| crystal | space group | case | functional | work of adhesion at the interface with Zn(0001) calculated with the r2SCAN functional [J/m^2] |
|---|---|---|---|---|
| Mn$_3$FeCo$_4$ | P4/mmm, tetragonal | partner: Zn(0001), face: (1 0 3) | DFT-r2SCAN | 2.78 |